{"compound": "Pb5O4", "space_group": "P4/nmm", "method": "r²SCAN+rVV10", "unit cell volume [Å³]": 1516, "number of atoms in the cell": 72}
{"compound": "BaMgSiSn₂", "space_group": "I4̄m2", "method": "MS2", "unit cell volume [Å³]": 281.5, "number of formula units Z": 2}
{"compound": "Al7PSb6", "space_group": "I-4m2", "method": "PET-MAD-S 1.6+D3(BJ) (machine-learned potential)", "unit cell volume (28 atoms) [Å³]": 774.6, "volume per atom [Å³]": 27.66}
{"compound": "LaCuAl3", "space_group": "I4mm", "method": "DFT (LDA)", "unit cell volume [Å³]": 187.4, "number of formula units Z": 2, "volume per atom [Å³]": 18.74}
{"compound": "ZrTiW2N2", "space_group": "Amm2", "method": "DFT-PBE", "unit cell volume [Å³]": 160.0, "number of formula units Z": 2, "volume per atom [Å³]": 13.33}
{"compound": "Mg₂YN", "space_group": "R3̄m", "method": "PET-OMat-S (machine-learned potential)", "unit cell volume (hexagonal axes, Z = 3) [Å³]": 233.0}
{"compound": "Na₃BaCa₂P₂Sb", "space_group": "Amm2", "method": "DFT-PBEsol", "unit cell volume [Å³]": 464.9, "number of atoms in the cell": 18}
{"compound": "Rb₄I₃Cl", "space_group": "Cmmm", "method": "r²SCAN+rVV10", "unit cell volume [Å³]": 723.8, "number of atoms in the cell": 16, "volume per atom [Å³]": 45.24}
{"compound": "LuAgO2", "space_group": "P63/mmc", "method": "DFT-PBEsol", "unit cell volume (8 atoms) [Å³]": 123.3}
{"compound": "K₂YbP₄O₁₂", "space_group": "I4̄", "method": "DFT-r2SCAN", "unit cell volume [Å³]": 536.6, "number of atoms in the cell": 38, "volume per atom [Å³]": 14.12}
{"compound": "SiGeF₈", "space_group": "C2/m", "method": "r²SCAN+rVV10", "remark": "doubtful: it relaxed to a cell whose proportions differ from the given one's by over 8%", "unit cell volume (20 atoms) [Å³]": 213.3}
{"compound": "Ba₂Zn₄AlGaGe₂", "space_group": "Amm2", "method": "DFT-PBEsol", "unit cell volume [Å³]": 422.2, "number of formula units Z": 2}
{"compound": "GeSiO4", "space_group": "C2221", "method": "MACE-MPA-0 (machine-learned potential)", "unit cell volume [Å³]": 376.2, "number of formula units Z": 4}
{"compound": "PdPuS₂", "space_group": "P2₁/c", "method": "DFT-r2SCAN", "unit cell volume [Å³]": 314.2, "number of formula units Z": 4}
{"compound": "Al₄NP₂As", "space_group": "R3m", "method": "GFN1-xTB (tight binding)", "unit cell volume (hexagonal axes, 24 atoms) [Å³]": 463.3, "volume per atom [Å³]": 19.30}
{"compound": "Ti₅Ta", "space_group": "P6̄2m", "method": "EAM (force field)", "unit cell volume (6 atoms) [Å³]": 106.6}